{"compound": "Nb4AsP3", "space_group": "P1, triclinic", "method": "DFT-PBE", "unit cell volume [Å³]": 262.8, "number of formula units Z": 2, "volume per atom [Å³]": 16.43}
{"compound": "InTbS2", "space_group": "R-3m, rhombohedral", "method": "DFT-PBEsol", "unit-cell volume (hexagonal axes, Z = 3) [Å³]": 294.0}
{"compound": "CdAuLaCa", "space_group": "F-43m, cubic", "method": "DFT (r2SCAN)", "unit cell volume (Z = 4) [Å³]": 430.1}
{"compound": "NiIrSrBaO6", "space_group": "F-43m, cubic", "method": "DFT-PBEsol", "volume of the conventional unit cell [Å³]": 489.5, "number of atoms in the cell": 40}
{"compound": "AlAg", "space_group": "Pmmn, orthorhombic", "method": "DFT-PBEsol", "unit cell volume (Z = 2) [Å³]": 64.33, "volume per atom [Å³]": 16.08}
{"compound": "Sc2InGa", "space_group": "Pmma", "method": "DFT (r2SCAN)", "unit cell volume [Å³]": 164.0, "number of formula units Z": 2}
{"compound": "SnTe2 (tin ditelluride)", "space_group": "P63mc, hexagonal", "method": "optB88-vdW", "remark": "doubtful: it relaxed to a cell whose proportions differ from the given one's by over 8%", "unit cell volume [Å³]": 197.2, "number of atoms in the cell": 6}
{"compound": "GaIn3Te2Se2", "space_group": "Pm, monoclinic", "method": "rev-vdW-DF2", "unit cell volume (16 atoms) [Å³]": 507.9}
{"compound": "KNbO3", "space_group": "Amm2", "method": "DFT-PBEsol", "conventional cell volume (10 atoms) [Å³]": 128.3, "volume per atom [Å³]": 12.83}
{"compound": "ScTbCl6", "space_group": "R-3, rhombohedral", "method": "r2SCAN+rVV10", "unit cell volume (hexagonal axes, Z = 3) [Å³]": 614.2}
{"compound": "AgBiO3 (silver bismuthate)", "space_group": "C2/m, monoclinic", "method": "DFT-PBEsol", "cell volume V [Å³]": 301.7, "number of formula units Z": 4, "volume per atom [Å³]": 15.08}
{"compound": "NiAgHf2", "space_group": "Amm2, orthorhombic", "method": "SevenNet-0 (machine-learned potential)", "volume of the conventional unit cell (Z = 2) [Å³]": 145.3, "volume per atom [Å³]": 18.16}
{"compound": "ZrSn4S2Se8", "space_group": "Cm", "method": "r2SCAN+D3(BJ)", "unit cell volume (30 atoms) [Å³]": 772.5, "volume per atom [Å³]": 25.75}
{"compound": "BiK3As2", "space_group": "C2, monoclinic", "method": "DFT (r2SCAN)", "cell volume V (48 atoms) [Å³]": 1703, "volume per atom [Å³]": 35.48}
{"compound": "TaZr8NaC8Sb2", "space_group": "P31m, trigonal", "method": "DFT (r2SCAN)", "cell volume [Å³]": 898.8, "number of atoms in the cell": 60}
{"compound": "Au5Co", "space_group": "Cmmm, orthorhombic", "method": "r2SCAN-L", "remark": "not the ground state", "cell volume V [Å³]": 206.5, "number of formula units Z": 2}
{"compound": "SnKP", "space_group": "P-6m2, hexagonal", "method": "r2SCAN+rVV10", "cell volume V [Å³]": 174.2, "number of formula units Z": 2}
{"compound": "HfP2 (hafnium diphosphide)", "space_group": "P4/nmm, tetragonal", "method": "SevenNet-l3i5 (machine-learned potential)", "unit cell volume (6 atoms) [Å³]": 97.43}
{"compound": "Na6OTe2", "space_group": "P-3m1, trigonal", "method": "DFT-PBEsol", "unit cell volume (Z = 1) [Å³]": 207.3}
{"compound": "BiAsSeTe2", "space_group": "R3m, rhombohedral", "method": "PET-OMAD-S+D3(BJ) (machine-learned potential)", "cell volume V (hexagonal axes, 15 atoms) [Å³]": 401.2, "volume per atom [Å³]": 26.74}
{"compound": "Ga2Al2CaO7", "space_group": "P-1, triclinic", "method": "DFT-PBE", "cell volume V [Å³]": 321.3, "number of atoms in the cell": 24}
{"compound": "TiPt", "space_group": "P4/mmm, tetragonal", "method": "PET-OMat-S (machine-learned potential)", "cell volume V [Å³]": 31.78, "number of formula units Z": 1, "volume per atom [Å³]": 15.89}
{"compound": "Sn3ZnO4", "space_group": "P4mm, tetragonal", "method": "rev-vdW-DF2", "conventional cell volume (Z = 1) [Å³]": 141.5, "volume per atom [Å³]": 17.68}
{"compound": "CsSbH", "space_group": "C2/m, monoclinic", "method": "PET-MAD-S 1.6 (machine-learned potential)", "volume of the conventional unit cell [Å³]": 426.5, "number of formula units Z": 4}